- Ag5Sn (P2/m): r²SCAN calculated bandgap 0.00 eV